First-principles data

Compound	Symmetry	Case	Method	Result
cubic strontium zinc oxide (Sr₃ZnO)	#221	-	DFT (PBEsol)	calculated Eg 0.00 eV
tetragonal gallium chromium tungsten oxide (GaCrWO₆)	#102	at T = 300 K	r²SCAN+U	κL 11 W/(m K); κL (isotopically pure) 11 W/(m K); lattice thermal conductivity including grain-boundary scattering (100 nm grains) 6.4 W/(m K); thermal diffusivity α (lattice only) 3.9 mm²/s; isochoric volumetric heat capacity 2.90 MJ/(m³ K); mode-heat-capacity-weighted average anharmonic linewidth as a percentage of frequency 1.7
NaMnSi₂O₆ clinopyroxene	-	(110) facet, film thickness 12.6 Å	hybrid DFT (HSE06)	calculated Eg 2.37 eV
tetragonal Cs₈K₂Cu₂O₄TeS	#139	-	DSH	calculated Eg 3.83 eV
monoclinic Pt-Pd-Cu compound Pt₈PdCu₂	#12	(100) facet, film thickness 13.4 Å	HISS	calculated Eg 0.00 eV
cubic Ta-W-Cu compound Ta₂WCu	#225	-	PET-OMat-S (machine-learned potential)	lowest ω_opt(Γ) (< 0 if imaginary) 121.8 cm⁻¹
hexagonal Zr-Mo-Mn compound Zr₄Mo₃Mn₅	#187	double counting: fixed, kelvin: 600	PBEsol+DMFT at 600 K with a fixed double counting	magnetic-ion character at the poorer band edge in DMFT, set to 0 if gapless or if a wide band determines the gap 0.00 %
CaRhIr2B2	Cmmm	-	DFT (r2SCAN)	average volume of calcium atoms by Bader partitioning 12.1 Å^3; average volume of rhodium atoms by Bader partitioning 16.3 Å^3; average volume of iridium atoms by Bader partitioning 18.3 Å^3; average volume of boron atoms by Bader partitioning 7.0 Å^3